Calculated properties

## tetragonal MgRhCu2 [P4/mmm]
r2SCAN results
remark: metallic, and in good metals electrons carry most of the heat
electron thermal conductivity k_e at room temperature (WF law): 88 W/(m·K)
Pugh's ratio B/G: 2.69
longitudinal elastic wave velocity (v_l): 5.13 km s⁻¹
transverse wave speed c_T: 2.56 km s⁻¹
mean sound velocity v_m: 2.87 km s⁻¹
characteristic Debye temperature Θ: 361 K
lower limit of lattice thermal conductivity: 1.0 W/(m·K)

## tetragonal Sc2Mg3Ru [P4/mmm]
r2SCAN results
remark: metallic, and in good metals electrons carry most of the heat
Wiedemann–Franz estimate of the electron thermal conductivity in PBEsol at room temperature: 76 W/(m·K)
Pugh's ratio B/G: 1.63
longitudinal elastic wave velocity (v_l): 5.60 km s⁻¹
transverse wave speed c_T: 3.25 km s⁻¹
mean sound velocity v_m: 3.61 km s⁻¹
characteristic Debye temperature Θ: 390 K
lower limit of lattice thermal conductivity: 0.89 W/(m·K)

## Tm2NiSn6 [Cmmm]
r2SCAN results
remark: metallic, and in good metals electrons carry most of the heat
electron thermal conductivity k_e at room temperature (WF law): 43 W/(m·K)
Pugh's ratio B/G: 1.63
longitudinal elastic wave velocity (v_l): 3.86 km s⁻¹
transverse wave speed c_T: 2.24 km s⁻¹
mean sound velocity v_m: 2.49 km s⁻¹
characteristic Debye temperature Θ: 258 K
lower limit of lattice thermal conductivity: 0.56 W/(m·K)

## cubic Mg6Si2N [Fm-3m]
r2SCAN results
remark: metallic, and in good metals electrons carry most of the heat
electron thermal conductivity k_e at room temperature (WF law): 16 W/(m·K)
Pugh's ratio B/G: 1.49
longitudinal elastic wave velocity (v_l): 7.39 km s⁻¹
transverse wave speed c_T: 4.40 km s⁻¹
mean sound velocity v_m: 4.87 km s⁻¹
characteristic Debye temperature Θ: 566 K
lower limit of lattice thermal conductivity: 1.4 W/(m·K)

## BaBi3 [Pm-3m]
r²SCAN+rVV10 results
remark: metallic, and in good metals electrons carry most of the heat
electronic contribution to the thermal conductivity (WF law, PBEsol with SOC, 300 K): 8.6 W/(m·K)
Pugh's ratio B/G: 2.51
longitudinal elastic wave velocity (v_l): 2.69 km s⁻¹
transverse wave speed c_T: 1.38 km s⁻¹
mean sound velocity v_m: 1.54 km s⁻¹
characteristic Debye temperature Θ: 143 K
lower limit of lattice thermal conductivity: 0.29 W/(m·K)

## tetragonal ZrTiGe [I4/mmm]
r2SCAN results
remark: metallic, and in good metals electrons carry most of the heat
electron thermal conductivity k_e at room temperature (WF law): 17 W/(m·K)
Pugh's ratio B/G: 1.70
longitudinal elastic wave velocity (v_l): 6.07 km s⁻¹
transverse wave speed c_T: 3.49 km s⁻¹
mean sound velocity v_m: 3.87 km s⁻¹
characteristic Debye temperature Θ: 438 K
lower limit of lattice thermal conductivity: 1.0 W/(m·K)

## trigonal Ni2Ga2Sn [P-3m1]
r2SCAN results
remark: metallic, and in good metals electrons carry most of the heat
electron thermal conductivity k_e at room temperature (WF law): 65 W/(m·K)
Pugh's ratio B/G: 2.35
longitudinal elastic wave velocity (v_l): 4.86 km s⁻¹
transverse wave speed c_T: 2.53 km s⁻¹
mean sound velocity v_m: 2.83 km s⁻¹
characteristic Debye temperature Θ: 341 K
lower limit of lattice thermal conductivity: 0.90 W/(m·K)

## tetragonal NiPdIn2 [P4/mmm]
r2SCAN results
remark: metallic, and in good metals electrons carry most of the heat
electron thermal conductivity k_e at room temperature (WF law): 75 W/(m·K)
Pugh's ratio B/G: 3.35
longitudinal elastic wave velocity (v_l): 4.34 km s⁻¹
transverse wave speed c_T: 2.01 km s⁻¹
mean sound velocity v_m: 2.26 km s⁻¹
characteristic Debye temperature Θ: 265 K
lower limit of lattice thermal conductivity: 0.72 W/(m·K)

## half-Heusler copper manganese antimonide
r2SCAN results
remark: metallic, and in good metals electrons carry most of the heat
Wiedemann–Franz estimate of the electron thermal conductivity in PBEsol at room temperature: 11 W/(m·K)
Pugh's ratio B/G: 2.13
longitudinal elastic wave velocity (v_l): 4.39 km s⁻¹
transverse wave speed c_T: 2.36 km s⁻¹
mean sound velocity v_m: 2.64 km s⁻¹
characteristic Debye temperature Θ: 295 K
lower limit of lattice thermal conductivity: 0.72 W/(m·K)

## trigonal Mn2Co3Ge [P-3m1]
r2SCAN results
remark: metallic, and in good metals electrons carry most of the heat
Wiedemann–Franz estimate of the electron thermal conductivity in PBEsol at room temperature: 24 W/(m·K)
Pugh's ratio B/G: 1.80
longitudinal elastic wave velocity (v_l): 6.47 km s⁻¹
transverse wave speed c_T: 3.65 km s⁻¹
mean sound velocity v_m: 4.06 km s⁻¹
characteristic Debye temperature Θ: 536 K
lower limit of lattice thermal conductivity: 1.5 W/(m·K)